Simulation summary

SbO2 in Pna21, electrons by HSE06 with spin–orbit coupling => Seebeck coefficient at 600 K (doping 1e+18 per cm³) -605 μV/K, Seebeck coefficient at 600 K (doping 1e+19 per cm³) -407 μV/K, Seebeck coefficient at 600 K (doping 1e+20 per cm³) -214 μV/K, Seebeck coefficient at 600 K (doping 1e+21 per cm³) -61 μV/K
Ba₂MgO₃ in C2/c, #15, p-type carriers by r²SCAN with spin–orbit coupling => Seebeck coefficient at 600 K (doping 1e+18 per cm³) 797 μV/K, Seebeck coefficient at 600 K (doping 1e+19 per cm³) 599 μV/K, Seebeck coefficient at 600 K (doping 1e+20 per cm³) 401 μV/K, Seebeck coefficient at 600 K (doping 1e+21 per cm³) 209 μV/K
Zr₃O₃N₂ in Cm, #8, CB electrons by HSE06 with spin–orbit coupling => Seebeck coefficient at 600 K (doping 1e+18 per cm³) -662 μV/K, Seebeck coefficient at 600 K (doping 1e+19 per cm³) -464 μV/K, Seebeck coefficient at 600 K (doping 1e+20 per cm³) -270 μV/K, Seebeck coefficient at 600 K (doping 1e+21 per cm³) -111 μV/K
BaMgSi in P4/nmm, #129, p-type carriers by r²SCAN with spin–orbit coupling (remark: The undoped crystal's own electrons and holes change the coefficient by 10 μV/K or more up to 10²⁰ per cm³ at 300 K, up to 10²⁰ at 600 K and up to 10²¹ at 900 K, and the second set's often at heavier doping and lower temperature too. Those values hang on the overlap, and on giving electrons and holes the same relaxation time. r2SCAN can close a real gap. HSE06 gives these bands no gap) => Seebeck coefficient at 600 K (doping 1e+18 per cm³) 19 μV/K, Seebeck coefficient at 600 K (doping 1e+19 per cm³) 19 μV/K, Seebeck coefficient at 600 K (doping 1e+20 per cm³) 23 μV/K, Seebeck coefficient at 600 K (doping 1e+21 per cm³) 34 μV/K
Na₃BiO(OH)₄·2H₂O in P-1, #2, CB electrons by r²SCAN with spin–orbit coupling => Seebeck coefficient at 600 K (doping 1e+18 per cm³) -689 μV/K, Seebeck coefficient at 600 K (doping 1e+19 per cm³) -490 μV/K, Seebeck coefficient at 600 K (doping 1e+20 per cm³) -292 μV/K, Seebeck coefficient at 600 K (doping 1e+21 per cm³) -91 μV/K
orthorhombic inverse perovskite Ca₃GeO in Pnma, #62, CB electrons by r²SCAN with spin–orbit coupling (remark: The undoped crystal's own electrons and holes change the coefficient by 10 μV/K or more up to 10¹⁸ per cm³ at 600 K and up to 10¹⁹ at 900 K, and the second set's often at heavier doping and lower temperature too. Those values hang on the gap, and on giving electrons and holes the same relaxation time. r2SCAN usually makes a gap too narrow. HSE06 gives these bands a gap of 0.65 eV) => Seebeck coefficient at 600 K (doping 1e+18 per cm³) -335 μV/K, Seebeck coefficient at 600 K (doping 1e+19 per cm³) -274 μV/K, Seebeck coefficient at 600 K (doping 1e+20 per cm³) -119 μV/K, Seebeck coefficient at 600 K (doping 1e+21 per cm³) -42 μV/K
LaSc₃S₆ in P2₁/m, #11, CB electrons by r²SCAN with spin–orbit coupling (remark: The undoped crystal's own electrons and holes change the coefficient by 10 μV/K or more up to 10¹⁸ per cm³ at 900 K, and the second set's often at heavier doping and lower temperature too. Those values hang on the gap, and on giving electrons and holes the same relaxation time. r2SCAN usually makes a gap too narrow. HSE06 gives these bands a gap of 1.45 eV) => Seebeck coefficient at 600 K (doping 1e+18 per cm³) -562 μV/K, Seebeck coefficient at 600 K (doping 1e+19 per cm³) -365 μV/K, Seebeck coefficient at 600 K (doping 1e+20 per cm³) -176 μV/K, Seebeck coefficient at 600 K (doping 1e+21 per cm³) -38 μV/K
stannite Cu₂ZnGeTe₄, CB electrons by HSE06 with spin–orbit coupling => Seebeck coefficient at 600 K (doping 1e+18 per cm³) -121 μV/K, Seebeck coefficient at 600 K (doping 1e+19 per cm³) -230 μV/K, Seebeck coefficient at 600 K (doping 1e+20 per cm³) -105 μV/K
Y₂Si₂O₇ in Pnma, #62, CB electrons by r²SCAN with spin–orbit coupling => Seebeck coefficient at 600 K (doping 1e+18 per cm³) -490 μV/K, Seebeck coefficient at 600 K (doping 1e+19 per cm³) -295 μV/K, Seebeck coefficient at 600 K (doping 1e+20 per cm³) -122 μV/K
Tl₂PbZrS₄ in C2/c, #15, CB electrons by HSE06 with spin–orbit coupling => Seebeck coefficient at 600 K (doping 1e+18 per cm³) -450 μV/K, Seebeck coefficient at 600 K (doping 1e+19 per cm³) -257 μV/K, Seebeck coefficient at 600 K (doping 1e+20 per cm³) -103 μV/K
6H-perovskite Ba₃ZnSb₂O₉, p-type carriers by HSE06 with spin–orbit coupling => Seebeck coefficient at 600 K (doping 1e+18 per cm³) 791 μV/K, Seebeck coefficient at 600 K (doping 1e+19 per cm³) 593 μV/K, Seebeck coefficient at 600 K (doping 1e+20 per cm³) 395 μV/K, Seebeck coefficient at 600 K (doping 1e+21 per cm³) 197 μV/K
Rh₂(SO₄)₃ in R-3, #148, CB electrons by r²SCAN with spin–orbit coupling (remark: The electrons are so heavy that they may hop rather than move in bands, which the calculation assumes) => Seebeck coefficient at 600 K (doping 1e+18 per cm³) -792 μV/K, Seebeck coefficient at 600 K (doping 1e+19 per cm³) -593 μV/K, Seebeck coefficient at 600 K (doping 1e+20 per cm³) -394 μV/K, Seebeck coefficient at 600 K (doping 1e+21 per cm³) -194 μV/K